[LDA] Hf2CN (P4/mmm) (remark: doubtful: it includes the strain energy of another functional's geometry): mixing enthalpy with respect to Fm-3m HfC and Fm-3m HfN = -61.01 meV per atom